Calculated properties

PET-MAD-S 1.6 (machine-learned potential) gives PbGe3Sn8S8Te2Se2 [No. 8] (remark: doubtful: the cell and its end members may not have kept one structure) an energy of mixing from Pb2Sn4S4TeSe and Ge2Sn4S4TeSe in the Cm structure of -0.972 meV/atom.